## orthorhombic CoPd2Te2 (Ibam, orthorhombic)
PBEsol+DMFT at 600 K with a fixed double counting, paramagnetic results
DMFT gap in the paramagnetic phase: 0.0 eV
DMFT mass enhancement 1/Z: 1.2
DMFT Sommerfeld coefficient C_el/T per formula unit: 6.1 mJ/(mol K²)
largest DMFT instantaneous local moment m_inst along the spin quantisation axis: 1.42 μ_B
largest long-lived local moment along one axis in paramagnetic DMFT: 0.2 μ_B